Calculated properties

| compound | symmetry | theory | energy of mixing from TaC and HfC in the Fm-3m structure [meV/atom] |
|---|---|---|---|
| TaHf3C4 | Pm-3m, cubic | DFT-PBE | -19.48 |